1. NbNiRhCu (No. 119): r2SCAN meta-GGA interband imaginary permittivity ε″ at 0.5 eV 5.8, interband imaginary permittivity ε″ at 0.75 eV 13, interband imaginary permittivity ε″ at 1 eV 29, interband imaginary permittivity ε″ at 1.25 eV 40, interband imaginary permittivity ε″ at 1.5 eV 32, interband imaginary permittivity ε″ at 2 eV 29
2. InCrO2 (No. 12), under biaxial strain of -1.5% in the (010) plane: r2SCAN meta-GGA V/N 12.4 Å^3/atom
3. amorphous Ni59Al22Nb12W7: r2SCAN meta-GGA (remark: a learned potential made the glass; some cells are partly ordered; not converged) absolute Seebeck coefficient at 300 K 1.4 μV/K
4. cadmium telluride (CdTe): PBEsol, with HSE06's band energies acoustic-phonon contribution to the hole resistivity, to the nearest 5% 10 %, hole momentum relaxation time 33 fs, μp along the axis of maximum hole mobility, from full matrix elements 110 cm²/(V s), absolute value of the Seebeck coefficient S at p = 10¹⁸ cm⁻³ (p-type, same model) 450 μV/K, hole density-of-states effective mass (HSE06 bands) 0.79 m₀, μ(m*_DOS/m0)^(3/2) for holes 77 cm²/(V s)
5. AgAuAl2O4 (P-6m2), at 600 K: r2SCAN meta-GGA a-axis κph within one 100 nm crystallite 16 W/m·K, lattice thermal conductivity along the b axis within a single 100 nm grain 16 W/m·K, κL along c in a single 100 nm grain 6.2 W/m·K
6. Cd2P3I (No. 15): r2SCAN meta-GGA K/G 1.81, longitudinal acoustic velocity 4.22 km s⁻¹, S-wave velocity VS 2.38 km s⁻¹, mean sound speed 2.65 km s⁻¹, Debye temperature θD 273 K, minimum phonon thermal conductivity 0.60 W/m·K
7. magnesium tetraboride (MgB4) (No. 62), under biaxial strain of +2.4% in the (100) plane: HSE06 hybrid DFT theoretical Eg^dir 1.238 eV, direction-averaged hole mass mh (harmonic mean) 0.352 m₀, E_strained − E_unstrained 11.21 meV per atom, mean in-plane stress (negative in compression) 8.360 GPa
8. Y3CrS6 (No. 58): r2SCAN meta-GGA theoretical minimum direct energy gap 0.80 eV
9. NiMnTe2 (No. 14): r2SCAN+rVV10 magnitude of e²qQ/h at the Mn site 23.4 MHz, highest nuclear quadrupole resonance frequency of manganese 6.84 MHz
10. Cu2InGaO4 (No. 164), holes: HSE06 with spin–orbit coupling peak relaxation-time-normalized power factor at 300 K 38 ×10¹⁰ W/(m K² s), peak relaxation-time-normalized power factor at 600 K 73 ×10¹⁰ W/(m K² s), peak relaxation-time-normalized power factor at 900 K 94 ×10¹⁰ W/(m K² s)
11. Ti3GaC4 (Pm-3m): r2SCAN, harmonic r2SCAN wavenumber of the lowest Γ-point optical phonon (negative when imaginary) 162 cm⁻¹, r2SCAN frequency of the highest-lying Γ phonon before the LO-TO correction 600 cm⁻¹, lowest phonon frequency at cell-doubling wave vectors from r2SCAN (negative values denote imaginary modes) 137 cm⁻¹, r2SCAN imaginary soft-mode frequency (most negative value, 0 if none) 0 cm⁻¹, upper limit of the r2SCAN phonon spectrum 711 cm⁻¹, average phonon frequency (r2SCAN) 391 cm⁻¹
12. Na5BiO5 (No. 12): HSE06 hybrid DFT theoretical minimum direct energy gap 2.64 eV
13. InAlAs2 (No. 156), under biaxial strain of -1% in the (11-20) plane: HSE06 hybrid DFT V/N 25.2 Å^3/atom
14. CaSiTeO6 (No. 188): r2SCAN+D3(BJ)-ATM static dielectric constant ε0 8.6
15. alpha-CsHF2 (I4/mcm): r2SCAN meta-GGA V/N 18.3 Å^3/atom
16. YRhSi (No. 129): r2SCAN meta-GGA ρλ along the worst axis 26.6 ×10⁻¹⁶ Ω m², transport spin polarization 40 %
17. Rb2P3(111) on InN(11-20): r2SCAN+rVV10 work of separation W_sep 0.58 J m⁻², closest atomic contact across the interface 2.75 Å, interface dipole -2.01 eV
18. CaYSc2Se4 (No. 10): r2SCAN meta-GGA bulk elastic modulus 77 GPa
19. VP2S6 (No. 1), temperature: 300 K: r2SCAN+rVV10 frequency below which phonons contribute 50% of κL 55 cm⁻¹, frequency below which phonons contribute 90% of κL 107 cm⁻¹
20. BiSb3O9 (No. 11): r2SCAN meta-GGA average Bi Bader charge 2.08 e, average Sb Bader charge 3.12 e, average O Bader charge -1.27 e
21. rhodium(III) sulfide (Rh2S3) (No. 148): HSE06, on r2SCAN's cells HSE06 bandgap pressure coefficient dE_g/dP -30.5 meV per GPa, HSE06 hydrostatic gap deformation potential ∂Eg/∂ln V 3.04 eV
22. HfPtAg (No. 129): r2SCAN meta-GGA plasma energy 4.44 eV, root-mean-square Fermi velocity 6.94 ×10⁵ m/s, ρλ 17.8 ×10⁻¹⁶ Ω m², min. plasma freq. 3.65 eV, largest principal plasma frequency 4.79 eV, resistivity × MFP along the best axis 15.1 ×10⁻¹⁶ Ω m²
23. Ag3AuTe2 (No. 2): r2SCAN+rVV10 Ag 4d partial density of states at the Fermi level per eV per Ag atom 0.048, Au 5d partial density of states at the Fermi level per eV per Au atom 0.056, Te 5s partial density of states at the Fermi level per eV per Te atom 0.004, Te 5p partial density of states at the Fermi level per eV per Te atom 0.36
24. UIrSn (P-62m): r2SCAN+rVV10 V/N 21.2 Å^3/atom